Within HSE12, Sr4AuCd3 in Pmm2 is found to have a volume of the conventional unit cell (8 atoms) of 279.2 Å³. Within DFT-LDA, SrPtGe₃ in Fmm2 is found to have a volume of the conventional unit cell of 398.8 Å³, a number of formula units Z of 4 and a volume per atom of 19.94 Å³. Within DFT (PBEsol), Sr₂MgGa₇ in P4̄m2 is found to have a volume of the conventional unit cell (Z = 1) of 213.2 Å³. Within r2SCAN meta-GGA, Lu₂CuRuO₆ in P2₁/m is found to have a volume of the conventional unit cell of 441.6 Å³ and a number of formula units Z of 4.